Calculated properties

Crystal, Symmetry, System, Theory, Remark, Result
IrSb3S6, P2_1/m, evaluated at temperature T = 300 K, r²SCAN+rVV10, -, lattice thermal conductivity within one 100 nm grain (a) 0.63 W/(m K); lattice thermal conductivity within one 100 nm grain (b) 4.6 W/(m K); lattice thermal conductivity within one 100 nm grain (c) 0.40 W/(m K)
TmOI, P4/nmm, at 300 K, r²SCAN+rVV10, -, lattice thermal conductivity within one 100 nm grain (a) 6.5 W/(m K); lattice thermal conductivity within one 100 nm grain (b) 6.5 W/(m K); lattice thermal conductivity within one 100 nm grain (c) 0.38 W/(m K)
demicheleite-(I) (BiSI), Pnma, at 300 K, r²SCAN+rVV10, -, lattice thermal conductivity within one 100 nm grain (a) 0.37 W/(m K); lattice thermal conductivity within one 100 nm grain (b) 2.2 W/(m K); lattice thermal conductivity within one 100 nm grain (c) 0.47 W/(m K)
KCuO2, Cmcm, at 300 K, r²SCAN, -, lattice thermal conductivity within one 100 nm grain (a) 1.4 W/(m K); lattice thermal conductivity within one 100 nm grain (b) 2.2 W/(m K); lattice thermal conductivity within one 100 nm grain (c) 12 W/(m K)
MoTaMg2O6, R3, evaluated at temperature T = 600 K, r²SCAN+U, -, lattice thermal conductivity within one 100 nm grain (a) 3.1 W/(m K); lattice thermal conductivity within one 100 nm grain (b) 3.1 W/(m K); lattice thermal conductivity within one 100 nm grain (c) 3.2 W/(m K)
WYB4, Pbam, evaluated at temperature T = 600 K, r²SCAN, -, lattice thermal conductivity within one 100 nm grain (a) 8.4 W/(m K); lattice thermal conductivity within one 100 nm grain (b) 7.2 W/(m K); lattice thermal conductivity within one 100 nm grain (c) 9.7 W/(m K)
CaLa4Si3O13, P63, at 300 K, r²SCAN, -, lattice thermal conductivity within one 100 nm grain (a) 1.5 W/(m K); lattice thermal conductivity within one 100 nm grain (b) 1.5 W/(m K); lattice thermal conductivity within one 100 nm grain (c) 1.6 W/(m K)
Tm2S3, R-3c, at 300 K, r²SCAN, -, lattice thermal conductivity within one 100 nm grain (a) 2.9 W/(m K); lattice thermal conductivity within one 100 nm grain (b) 2.9 W/(m K); lattice thermal conductivity within one 100 nm grain (c) 3.5 W/(m K)
Y2CuZnAs2O2, P-4m2, at 600 K, r²SCAN, "metallic, and in good metals electrons carry most of the heat; the lattice part leaves out scattering by electrons, so may be too high", lattice thermal conductivity within one 100 nm grain (a) 2.6 W/(m K); lattice thermal conductivity within one 100 nm grain (b) 2.6 W/(m K); lattice thermal conductivity within one 100 nm grain (c) 0.47 W/(m K)
SrAs, P-62m, evaluated at temperature T = 300 K, r²SCAN+rVV10, -, lattice thermal conductivity within one 100 nm grain (a) 3.0 W/(m K); lattice thermal conductivity within one 100 nm grain (b) 3.0 W/(m K); lattice thermal conductivity within one 100 nm grain (c) 3.4 W/(m K)
ZnSrSb, C2/m, evaluated at temperature T = 300 K, r²SCAN+rVV10, -, lattice thermal conductivity within one 100 nm grain (a) 2.2 W/(m K); lattice thermal conductivity within one 100 nm grain (b) 1.7 W/(m K); lattice thermal conductivity within one 100 nm grain (c) 1.1 W/(m K)
LaTiSbO6, P312, at 300 K, r²SCAN, -, lattice thermal conductivity within one 100 nm grain (a) 4.1 W/(m K); lattice thermal conductivity within one 100 nm grain (b) 4.1 W/(m K); lattice thermal conductivity within one 100 nm grain (c) 3.3 W/(m K)
Bi2Sr2O2Se3, C2/m, evaluated at temperature T = 300 K, r²SCAN, -, lattice thermal conductivity within one 100 nm grain (a) 0.73 W/(m K); lattice thermal conductivity within one 100 nm grain (b) 2.1 W/(m K); lattice thermal conductivity within one 100 nm grain (c) 0.70 W/(m K)
Ca2Al2SiO7, P21, at 300 K, r²SCAN, -, lattice thermal conductivity within one 100 nm grain (a) 1.4 W/(m K); lattice thermal conductivity within one 100 nm grain (b) 2.0 W/(m K); lattice thermal conductivity within one 100 nm grain (c) 2.0 W/(m K)
SrAu2O4, I41/a, at 600 K, r²SCAN, -, lattice thermal conductivity within one 100 nm grain (a) 4.4 W/(m K); lattice thermal conductivity within one 100 nm grain (b) 4.4 W/(m K); lattice thermal conductivity within one 100 nm grain (c) 5.5 W/(m K)
MnTeSe4, C2/m, evaluated at temperature T = 600 K, r²SCAN+rVV10, "metallic, and in good metals electrons carry most of the heat; the lattice part leaves out scattering by electrons, so may be too high", lattice thermal conductivity within one 100 nm grain (a) 0.85 W/(m K); lattice thermal conductivity within one 100 nm grain (b) 3.2 W/(m K); lattice thermal conductivity within one 100 nm grain (c) 2.5 W/(m K)
IrMgKCl6, P-31c, evaluated at temperature T = 300 K, r²SCAN+rVV10, -, lattice thermal conductivity within one 100 nm grain (a) 1.2 W/(m K); lattice thermal conductivity within one 100 nm grain (b) 1.2 W/(m K); lattice thermal conductivity within one 100 nm grain (c) 0.49 W/(m K)
Au2BaGeS4, C222_1, evaluated at temperature T = 300 K, r²SCAN, -, lattice thermal conductivity within one 100 nm grain (a) 1.4 W/(m K); lattice thermal conductivity within one 100 nm grain (b) 0.45 W/(m K); lattice thermal conductivity within one 100 nm grain (c) 0.45 W/(m K)
melilite-type Be2Sm2GeO7, -, evaluated at temperature T = 600 K, r²SCAN, -, lattice thermal conductivity within one 100 nm grain (a) 2.6 W/(m K); lattice thermal conductivity within one 100 nm grain (b) 2.6 W/(m K); lattice thermal conductivity within one 100 nm grain (c) 2.4 W/(m K)
GaCa2SbO6, P2_1/c, evaluated at temperature T = 600 K, r²SCAN, -, lattice thermal conductivity within one 100 nm grain (a) 3.0 W/(m K); lattice thermal conductivity within one 100 nm grain (b) 2.9 W/(m K); lattice thermal conductivity within one 100 nm grain (c) 3.2 W/(m K)
BaZnSe2O8, R-3, evaluated at temperature T = 300 K, r²SCAN, -, lattice thermal conductivity within one 100 nm grain (a) 1.9 W/(m K); lattice thermal conductivity within one 100 nm grain (b) 1.9 W/(m K); lattice thermal conductivity within one 100 nm grain (c) 1.3 W/(m K)
ordered Hg0.5Zn0.5Se, P-4m2, evaluated at temperature T = 300 K, r²SCAN+rVV10, -, lattice thermal conductivity within one 100 nm grain (a) 1.5 W/(m K); lattice thermal conductivity within one 100 nm grain (b) 1.5 W/(m K); lattice thermal conductivity within one 100 nm grain (c) 0.70 W/(m K)
BaAlBO3F2, P6_3/m, evaluated at temperature T = 600 K, r²SCAN, -, lattice thermal conductivity within one 100 nm grain (a) 1.7 W/(m K); lattice thermal conductivity within one 100 nm grain (b) 1.7 W/(m K); lattice thermal conductivity within one 100 nm grain (c) 1.1 W/(m K)
VNiO4, C2/m, evaluated at temperature T = 300 K, r²SCAN+U, -, lattice thermal conductivity within one 100 nm grain (a) 6.7 W/(m K); lattice thermal conductivity within one 100 nm grain (b) 8.4 W/(m K); lattice thermal conductivity within one 100 nm grain (c) 3.8 W/(m K)
KHSeO3, P-1, evaluated at temperature T = 300 K, r²SCAN, -, lattice thermal conductivity within one 100 nm grain (a) 0.96 W/(m K); lattice thermal conductivity within one 100 nm grain (b) 1.0 W/(m K)
PuNpNa2N4, P2/m, evaluated at temperature T = 300 K, r²SCAN, -, lattice thermal conductivity within one 100 nm grain (a) 2.2 W/(m K); lattice thermal conductivity within one 100 nm grain (b) 6.7 W/(m K); lattice thermal conductivity within one 100 nm grain (c) 5.3 W/(m K)
HgCu2SiS4, I-42m, evaluated at temperature T = 300 K, r²SCAN, -, lattice thermal conductivity within one 100 nm grain (a) 1.1 W/(m K); lattice thermal conductivity within one 100 nm grain (b) 1.1 W/(m K); lattice thermal conductivity within one 100 nm grain (c) 0.71 W/(m K)
Lu2BaTe4, Pnma, evaluated at temperature T = 600 K, r²SCAN+rVV10, -, lattice thermal conductivity within one 100 nm grain (a) 0.59 W/(m K); lattice thermal conductivity within one 100 nm grain (b) 1.1 W/(m K); lattice thermal conductivity within one 100 nm grain (c) 0.67 W/(m K)
α-Zr2O9P2, -, evaluated at temperature T = 300 K, r²SCAN, -, lattice thermal conductivity within one 100 nm grain (a) 2.8 W/(m K); lattice thermal conductivity within one 100 nm grain (b) 5.4 W/(m K); lattice thermal conductivity within one 100 nm grain (c) 2.0 W/(m K)
Ni5Se4O12Br2, P-1, evaluated at temperature T = 600 K, r²SCAN+U, -, lattice thermal conductivity within one 100 nm grain (a) 1.5 W/(m K); lattice thermal conductivity within one 100 nm grain (b) 1.1 W/(m K); lattice thermal conductivity within one 100 nm grain (c) 0.86 W/(m K)
SrScRuO6, P312, at 300 K, r²SCAN, "metallic, and in good metals electrons carry most of the heat; the lattice part leaves out scattering by electrons, so may be too high", lattice thermal conductivity within one 100 nm grain (a) 2.1 W/(m K); lattice thermal conductivity within one 100 nm grain (b) 2.1 W/(m K); lattice thermal conductivity within one 100 nm grain (c) 1.4 W/(m K)
Ru2CoBa3O9, P-3m1, evaluated at temperature T = 600 K, r²SCAN+U, -, lattice thermal conductivity within one 100 nm grain (a) 2.7 W/(m K); lattice thermal conductivity within one 100 nm grain (b) 2.7 W/(m K); lattice thermal conductivity within one 100 nm grain (c) 2.5 W/(m K)